1. Al₃Ga₃P₂Sb₄ in P3m1: PET-OMat-S (machine-learned potential) volume of the conventional unit cell 323.0 Å³, number of atoms in the cell 12
2. Ga₅P₂As₂Sb in C2: DFT-PBEsol cell volume V 451.9 Å³, number of formula units Z 2